DFT results

We ran r²SCAN+U on Tl2GaCrF6 [Pmmn] and found that its volume of the unit cell (Z = 2) is 342.6 Å³. When ordered Cd0.4Zn0.6S0.6Se0.4 [No. 44] is calculated with r²SCAN, the volume of the unit cell (20 atoms) is 460.7 Å³.